{"compound": "1T-niobium disulphide", "method": "rVV10", "unit cell volume (Z = 1) [Å³]": 59.64}
{"compound": "orthorhombic V2W3O12", "space_group": "No. 60", "method": "r²SCAN", "unit cell volume (68 atoms) [Å³]": 1137}
{"compound": "trigonal Tl4MnS3", "space_group": "No. 156", "method": "r²SCAN", "unit cell volume [Å³]": 472.0, "number of atoms in the cell": 16, "volume per atom [Å³]": 29.50}
{"compound": "cubic Ni6Zn2N", "space_group": "No. 225", "method": "r²SCAN", "unit cell volume (36 atoms) [Å³]": 378.1}
{"compound": "tetragonal Nb8Au", "space_group": "No. 139", "method": "PET-OMat-S (machine-learned potential)", "unit cell volume [Å³]": 328.4, "number of atoms in the cell": 18}
{"compound": "hexagonal HfTa2B6", "space_group": "No. 194", "method": "r²SCAN", "unit cell volume [Å³]": 167.9, "number of atoms in the cell": 18}
{"compound": "NbTe2", "space_group": "R-3m", "method": "r²SCAN+rVV10", "unit cell volume (hexagonal axes, 36 atoms) [Å³]": 990.0}
{"compound": "orthorhombic CsKAl6O4N4", "space_group": "No. 21", "method": "r²SCAN", "unit cell volume (64 atoms) [Å³]": 791.7}
{"compound": "tetragonal Sr2CdMoS6", "space_group": "No. 87", "method": "PET-OMat-S (machine-learned potential)", "unit cell volume [Å³]": 457.4, "number of formula units Z": 2}
{"compound": "Cs3NiO2(O2)2", "space_group": "P-1", "method": "r²SCAN+U", "unit cell volume (Z = 2) [Å³]": 461.2}
{"compound": "MnAl", "space_group": "P4/mmm", "method": "PBEsol", "unit cell volume [Å³]": 25.65, "number of formula units Z": 1}
{"compound": "Bi2OS2", "space_group": "P4/nmm", "method": "LDA", "unit cell volume [Å³]": 211.3, "number of atoms in the cell": 10}